At the r2SCAN with HSE06 band edges level, an O-on-P substitution (O_P) in Ga2SbP (I-42d) shows a ZPL (h⁺ capture at q = 0) of 0.90 eV, a dFC (hole capture, initial charge state 0) of 0.30 eV, a mean phonon energy of the q → q + 1 hole-capture transition with q = 0 of 14 meV, a lower bound on the electron–phonon coupling strength (Huang–Rhys S) for hole capture at defect charge 0 of 21.2, a classical barrier for nonradiative hole capture in charge state 0 of 0.30 eV and a luminescence peak if a centre of charge 0 captures a hole radiatively of 0.60 eV.